{"formula": "monoclinic Ca₄O₃F₂", "sg": "C2/m, monoclinic", "case": "at T = 300 K", "xc": "r2SCAN meta-GGA", "lattice thermal conductivity within one 100 nm grain (a) [W/(m K)]": 4.6, "lattice thermal conductivity within one 100 nm grain (b) [W/(m K)]": 8.1, "lattice thermal conductivity within one 100 nm grain (c) [W/(m K)]": 4.6}